First-principles data

[r2SCAN] Pt3CuSn [No. 15]: absorption of a small sphere in water (400 to 700 nm) = 20 μm²/μm³, absorption of a small sphere in water (700 to 1350 nm) = 5.4 μm²/μm³